B3LYP run on Bi3 Cl1 O4 in C2/c finished: cell volume (32 atoms) = 657.3 Å³